Simulation summary

With PBEsol, we obtain for monoclinic AgBO2 [C2/m] a lattice parameter along the a axis of 10.06 angstrom, a length of lattice vector b of 4.053 angstrom, a unit-cell edge length c of 5.157 angstrom, a ρ of 5.096 g/cc, a mean nearest-neighbour (NN) spacing of 1.641 angstrom and a conventional-cell β of 110.9 degrees.